Calculated properties

Q: What does r²SCAN+rVV10 give for Be1 Cu2 Si1 Te4 in I$\bar{4}$2m?
A: The electron mass (in the ab plane) is 0.24 m_e and the electron mass (along c) is 0.43 m_e.

Task: estimate the r²SCAN+rVV10 result for K1 La1 Te2 in R$\bar{3}$m.
Answer: electron mass (in the ab plane) 0.55 m_e and electron mass (along c) 0.67 m_e

Q: What does r²SCAN give for Ag1 As1 Ca1 in P6$_{3}$mc?
A: The electron mass (in the ab plane) is 0.046 m_e and the electron mass (along c) is 0.26 m_e.

Q: What does r²SCAN give for Ca1 Cs1 In1 O3 in Cmcm?
A: The electron mass (along b) is 0.36 m_e, the electron mass (along c) is 0.42 m_e and the electron mass (along a) is 0.46 m_e.

Task: estimate the r²SCAN+U result for Cr1 O12 P4 in P2$_{1}$.
Answer: electron mass (at 14° from [101]) 48 m_e

Q: What does r²SCAN+rVV10 give for Rb3 S6 U1 Y2 in C2/m?
A: The electron mass (along a) is 0.40 m_e, the electron mass (along b) is 0.41 m_e and the electron mass (normal to the ab plane) is 0.67 m_e.

Q: What does r²SCAN give for F4 Rb1 Sc1 in Cmcm?
A: The electron mass (along a) is 1.6 m_e and the electron mass (along c) is 22 m_e.

Task: estimate the r²SCAN+rVV10 result for Bi3 S6 Sb1 in Cmc2$_{1}$.
Answer: electron mass (along c) 0.54 m_e, electron mass (along a) 0.65 m_e and electron mass (along b) 1.4 m_e

Task: estimate the r²SCAN result for Ac3 O8 Pr1 Rb4 in R$\bar{3}$m.
Answer: electron mass (in the ab plane) 0.47 m_e and electron mass (along c) 0.49 m_e

Task: estimate the r²SCAN result for lanthanum aluminate in Cmcm.
Answer: electron mass (along a) 0.50 m_e, electron mass (along b) 0.50 m_e and electron mass (along c) 0.60 m_e

Q: What does r²SCAN+rVV10 give for At2 Co1 in I$\bar{4}$2d?
A: The electron mass (in the ab plane) is 4.5 m_e and the electron mass (along c) is 6.0 m_e.

Q: What does r²SCAN+rVV10 give for Cs3 I5 Li2 in Imm2?
A: The electron mass (along a) is 0.31 m_e, the electron mass (along c) is 0.52 m_e and the electron mass (along b) is 0.73 m_e.